First-principles data

We ran r²SCAN on SrMg2Ir intermetallic (space group Cmcm, No. 63) and found that its unit cell volume (16 atoms) is 387.0 Å³ and its volume per atom is 24.19 Å³. When PrScAgZn (space group P4mm) is calculated with SevenNet-l3i5 (machine-learned potential) (remark: doubtful: it relaxed to a cell whose proportions differ from the given one's by over 8%), the volume of the conventional unit cell (4 atoms) is 91.40 Å³.